Calculated properties

formula; space group; functional; result
monoclinic tin niobium fluoride (SnNbF7); P21/m, #11; DFT-r2SCAN; calculated band gap 3.66 eV
orthorhombic Pt-Ni compound PtNi3; Cmmm, #65; DFT-PBEsol; "lattice parameter a 5.090 angstrom; b 7.091 angstrom; length of lattice vector c 2.607 angstrom; mass density 13.10 g cm⁻³; mean distance to the closest neighbouring atom 2.542 angstrom; mean separation ⟨d⟩ between nickel and its 12 closest neighbors 2.553 angstrom"
orthorhombic zirconium vanadium phosphide (ZrVP); Pnma, #62; DFT-r2SCAN; "solar absorptivity of a planar surface 43 %; localized surface plasmon resonance quality factor −ε1/ε2 at 633 nm 0.00; reflectance R at λ = 633 nm 54 %; daylight transmittance at a film thickness of 10 nm 23 %; polarization contrast in reflectance at 633 nm 3 points; avg. imaginary dielectric constant from band-to-band transitions (800–2500 nm) 40.7"
tetragonal Ir-Cu-Al compound IrCuAl2; P4/mmm, #123; DFT-PBEsol; bulk modulus B0 181 GPa